Calculated properties

Formula  Symmetry  Case  Functional  Result
MgSc2ZrO  P4/mmm  -  GGA-PBEsol  cell volume per atom 17 A^3/atom
VMn3Al2C2  P63/mmc, no. 194  double counting: fixed, bands: pbesol, kelvin: 600  PBEsol+DMFT at 600 K with a fixed double counting, paramagnetic  DMFT-calculated electronic gap of the paramagnet 0.0 eV; effective mass enhancement from dynamical mean-field theory 3.13; linear specific-heat coefficient γ (DMFT, per f.u.) 63.6 mJ/(mol K²); maximum single-axis long-lived local moment of the paramagnetic phase from DMFT 1.39 Bohr magnetons; max. local √⟨m_z²⟩ (DMFT) 2.36 Bohr magnetons
CaAu6In  Amm2  -  r²SCAN  enthalpy of formation -0.3 eV atom⁻¹
InMoO3  P-1, no. 2  -  r²SCAN+U  cell volume per atom 13 A^3/atom
Te  P3121, no. 152  under +3% shear between [0001] and [1-100]  PET-OMat-S (machine-learned potential)  lowest optical-branch frequency at the BZ center (negative for an imaginary mode) 74.20 cm-1
SiO2  Pnnm, no. 58  -  r²SCAN  Si 3p orbital occupancy per atom 0.9; band center ε_3p − E_VBM of occupied Si states -4.61 eV; O 2p orbital occupancy per atom 5.2; band center ε_2p − E_VBM of occupied O states -2.73 eV
rhombohedral cadmium chloride (0001)/hexagonal perovskite Ba5Ta4O15(0001) stack  -  -  r²SCAN+rVV10  work per unit area to separate the interface into two free surfaces 0.251 J m-2; shortest film–substrate distance 3.31 Å; interface dipole barrier 0.178 eV
Sr2Au2Al  C2/c, no. 15  -  r²SCAN  L* (CIELAB colour) 85; a* -1; b* value 3; CIELAB chroma C* 4